First-principles data

Q: What does r²SCAN give for cubic TaWMo<sub>2</sub> (Fm-3m)?
A: The minimum optical phonon frequency ω<sub>min</sub> at the Γ point (imaginary modes negative) is 165.8 cm⁻¹, the electron-phonon coupling strength λ is 0.241 and the electronic MFP λ<sub>e</sub> (T = 300 K) is 18.58 nm.